First-principles data

formula & symmetry & theory & result \\
\hline
C10H10N4O6 & Fdd2 & r2SCAN+rVV10 & C 2p PDOS per atom integrated over occupied states 2.7; band center ε_2p − E_VBM of occupied C states -5.23 eV; H 1s PDOS per atom integrated over occupied states 0.6; band center ε_1s − E_VBM of occupied H states -6.49 eV; O 2p PDOS per atom integrated over occupied states 4.5; band center ε_2p − E_VBM of occupied O states -2.84 eV \\
Ti6GaSb & Amm2 & r2SCAN meta-GGA & Sb 5s PDOS per atom integrated over occupied states 1.5; barycentre of the filled part of the Sb 5s band referenced to the Fermi energy -10.73 eV; Sb 5p PDOS per atom integrated over occupied states 3.8; barycentre of the filled part of the Sb 5p band referenced to the Fermi energy -4.11 eV \\
AgZr3S6 & R-3 & r2SCAN meta-GGA & Ag 4d PDOS per atom integrated over occupied states 9.8; barycentre of the filled part of the Ag 4d band referenced to the Fermi energy -4.49 eV; Zr 4d PDOS per atom integrated over occupied states 2.7; S 3p PDOS per atom integrated over occupied states 4.6; barycentre of the filled part of the S 3p band referenced to the Fermi energy -4.01 eV \\
C8H10Cl2N6Zn & C2/c & r2SCAN+rVV10 & Zn 3d PDOS per atom integrated over occupied states 10; band center ε_3d − E_VBM of occupied Zn states -5.87 eV; C 2p PDOS per atom integrated over occupied states 2.5; band center ε_2p − E_VBM of occupied C states -5.75 eV; N 2p PDOS per atom integrated over occupied states 3.7; band center ε_2p − E_VBM of occupied N states -5.11 eV \\
Na2PuSbSe4 & P2/m & r2SCAN+rVV10 & Pu 6d PDOS per atom integrated over occupied states 2.1; Pu 5f PDOS per atom integrated over occupied states 5.3; band center ε_5f − E_VBM of occupied Pu states -0.62 eV; Sb 5s PDOS per atom integrated over occupied states 1.9; band center ε_5s − E_VBM of occupied Sb states -8.26 eV; Sb 5p PDOS per atom integrated over occupied states 2.3 \\
Mg6MnN5 & P6_3/mcm & r2SCAN meta-GGA & Mn 3d PDOS per atom integrated over occupied states 5.5; band center ε_3d − E_VBM of occupied Mn states -2.64 eV; N 2p PDOS per atom integrated over occupied states 4.8; band center ε_2p − E_VBM of occupied N states -2.95 eV \\
Hf2RuPt & Cmcm & r2SCAN meta-GGA & Hf 5d PDOS per atom integrated over occupied states 2.9; barycentre of the filled part of the Hf 5d band referenced to the Fermi energy -3.04 eV; Ru 4d PDOS per atom integrated over occupied states 7.4; barycentre of the filled part of the Ru 4d band referenced to the Fermi energy -2.56 eV; Pt 5d PDOS per atom integrated over occupied states 8.8; barycentre of the filled part of the Pt 5d band referenced to the Fermi energy -4.47 eV \\
LaRhPdGa2 & P4/nmm & r2SCAN meta-GGA & Pd 4d PDOS per atom integrated over occupied states 9.2; barycentre of the filled part of the Pd 4d band referenced to the Fermi energy -3.55 eV; Ga 4s PDOS per atom integrated over occupied states 1.2; barycentre of the filled part of the Ga 4s band referenced to the Fermi energy -6.69 eV; Ga 4p PDOS per atom integrated over occupied states 2.0; barycentre of the filled part of the Ga 4p band referenced to the Fermi energy -2.81 eV \\
Ag4Al7 & Cm & r2SCAN meta-GGA & Ag 4d PDOS per atom integrated over occupied states 9.7; barycentre of the filled part of the Ag 4d band referenced to the Fermi energy -5.87 eV; Al 3p PDOS per atom integrated over occupied states 2.3; barycentre of the filled part of the Al 3p band referenced to the Fermi energy -4.32 eV \\
Zr3TeI7 & P3m1 & r2SCAN+rVV10 & I 5p PDOS per atom integrated over occupied states 5.2; band center ε_5p − E_VBM of occupied I states -3.17 eV \\
EuTiO3Cl & C2/m & r2SCAN meta-GGA & Eu 5d PDOS per atom integrated over occupied states 1.2; band center ε_5d − E_VBM of occupied Eu states -2.74 eV; Eu 4f PDOS per atom integrated over occupied states 6.2; band center ε_4f − E_VBM of occupied Eu states -0.91 eV; Ti 3d PDOS per atom integrated over occupied states 1.9; band center ε_3d − E_VBM of occupied Ti states -3.11 eV \\
Cd2(PO4)F & C2/c & r2SCAN meta-GGA & Cd 4d PDOS per atom integrated over occupied states 9.9; band center ε_4d − E_VBM of occupied Cd states -6.03 eV; P 3p PDOS per atom integrated over occupied states 1.0; band center ε_3p − E_VBM of occupied P states -4.91 eV; O 2p PDOS per atom integrated over occupied states 5.2; band center ε_2p − E_VBM of occupied O states -2.80 eV \\
CsGaSe3 & P2_1/c & r2SCAN+rVV10 & Cs 5p PDOS per atom integrated over occupied states 6.0; band center ε_5p − E_VBM of occupied Cs states -8.15 eV; Ga 4s PDOS per atom integrated over occupied states 1.0; band center ε_4s − E_VBM of occupied Ga states -6.99 eV; Ga 4p PDOS per atom integrated over occupied states 1.8; Se 4p PDOS per atom integrated over occupied states 4.5 \\
KCeCoF6 & P-31c & r2SCAN+U & K 3p PDOS per atom integrated over occupied states 6.0; band center ε_3p − E_VBM of occupied K states -13.18 eV; Ce 5d PDOS per atom integrated over occupied states 0.9; band center ε_5d − E_VBM of occupied Ce states -6.01 eV; Ce 4f PDOS per atom integrated over occupied states 1.2; band center ε_4f − E_VBM of occupied Ce states -0.42 eV \\
Gd3MoO7 & Pnma & r2SCAN+U & O 2p PDOS per atom integrated over occupied states 4.9; band center ε_2p − E_VBM of occupied O states -3.24 eV \\
FrSnSe2S & P-1 & r2SCAN+rVV10 & Sn 5s PDOS per atom integrated over occupied states 1.2; band center ε_5s − E_VBM of occupied Sn states -7.74 eV; Sn 5p PDOS per atom integrated over occupied states 2.0; Se 4p PDOS per atom integrated over occupied states 4.5; band center ε_4p − E_VBM of occupied Se states -1.90 eV; S 3p PDOS per atom integrated over occupied states 4.8 \\